First-principles data

Crystal; Space group; System; Functional; Remark; Result
rhombohedral RbCd7Tl3In3Sb13; R3m; -; r2SCAN+rVV10; -; atomic volume 32.8 Å3/atom
Cs3VF6; P21/c; -; r2SCAN+U; -; "⟨q_Bader⟩(Cs) 0.92 e; ⟨q_Bader⟩(V) 2.12 e; ⟨q_Bader⟩(F) -0.81 e"
Na3LaSc2Te6; C2/m; -; r2SCAN+rVV10; -; "Sc quadrupolar coupling constant C_Q (absolute value) 1.39 MHz; highest Sc NQR frequency 0.297 MHz"
tetragonal MgCuZnCdSe4; I-4; -; AM05; doubtful: it includes the strain energy of another functional's geometry; MgCuZn2Se4–MgCuCd2Se4 mixing energy (I-42m endmembers as reference) 0.232 meV/atom
MgScGaO4; Imma; Zn on Ga's site; r2SCAN with HSE06 band edges; further charges may be stable; "(−/0) charge transition level above the VBM 0.75 eV; (−/0) charge transition level below the CBM 4.03 eV"
Gd2ReO5; I4/m; -; r²SCAN; -; "effective mass of holes in the a–b plane 13 m_0; c-axis hole effective mass 1.4 m_0"
V4WIr5; P4/mmm; -; r²SCAN; -; total spin magnetic moment with spin-orbit coupling 1.96 μB per formula unit
tetragonal TbCo4B4; P42/nmc; -; r²SCAN; -; "average Bader volume per Tb atom 13.5 Å³; average Bader volume per Co atom 10.1 Å³; average Bader volume per B atom 8.1 Å³"